When Na$_2$I$_3$BrF$_2$ (#107) is calculated with PET-MAD-S 1.6 (machine-learned potential), the cell volume V (Z = 2) is 459.4 Å³.
We ran DFT-r2SCAN on Pb7SSe3Te3 (Cm) and found that its unit-cell volume is 882.2 Å³, its number of atoms in the cell is 28 and its volume per atom is 31.51 Å³.
When RbBiHgSe$_3$ (rubidium bismuth mercury selenide) (#63) is calculated with r2SCAN+rVV10, the unit-cell volume (Z = 4) is 721.2 Å³.
When Sr3Nb2O8 (R-3m) is calculated with r2SCAN+rVV10, the cell volume V (hexagonal axes, Z = 3) is 602.2 Å³ and the volume per atom is 15.44 Å³.
We ran DFT-r2SCAN on Ca4MgPt (F-43m) and found that its unit cell volume is 2981 Å³, its number of atoms in the cell is 96 and its volume per atom is 31.05 Å³.
When CaThOs4P4 (P4/mmm) is calculated with DFT-r2SCAN, the cell volume V (10 atoms) is 166.2 Å³ and the volume per atom is 16.62 Å³.
We ran DFT-r2SCAN on ordered Mg$_{0.5}$Hg$_{0.5}$S (#8) and found that its cell volume V (16 atoms) is 387.8 Å³ and its volume per atom is 24.24 Å³.
When MgMn$_3$S$_4$ (magnesium manganese sulfide) (#221) is calculated with DFT-r2SCAN, the conventional cell volume (8 atoms) is 138.8 Å³.
We ran DFT-r2SCAN on Pb$_2$TeO$_5$ (#15) and found that its volume of the unit cell is 474.9 Å³ and its number of atoms in the cell is 32.
When cubic perovskite BaTiO$_3$ is calculated with DFT-PBEsol, the unit-cell volume is 62.57 Å³ and the number of atoms in the cell is 5.
We ran DFT-PBEsol on NbN (R3m) and found that its cell volume V (hexagonal axes, Z = 6) is 127.0 Å³ and its volume per atom is 10.59 Å³.
We ran DFT (LDA) on Ta$_3$Ge$_5$As (#5) and found that its unit cell volume is 283.2 Å³ and its number of formula units Z is 2.